Formula  Space group  Theory  Result
rhombohedral Ba₂Pt₃SbO₁₂  R3̄m, no. 166  r2SCAN  μ_Pt 0.30 μ_B
SrCoZn  Imma  r2SCAN  μ_Sr -0.10 μ_B; μ_Co 1.70 μ_B; μ_Zn -0.06 μ_B
Hf4FeBi2  I4/mcm  r2SCAN  μ_Fe 1.67 μ_B
orthorhombic Rb₂Pt₃USe₆  Fmmm, no. 69  r²SCAN+rVV10  μ_U 1.91 μ_B